Computed values

| Crystal | Symmetry | Functional | Unit cell volume (hexagonal axes) [Å³] | Number of atoms in the cell |
|---|---|---|---|---|
| ZrSe2 | R-3m | r²SCAN+rVV10 | 237.2 | 9 |